r2SCAN+U run on Cs2BaV3F12 (space group C2/m) finished: states at the Fermi level per eV per atom of its element (Ba 5d) = 0.011, states at the Fermi level per eV per atom of its element (V 3d) = 0.98, states at the Fermi level per eV per atom of its element (F 2p) = 0.030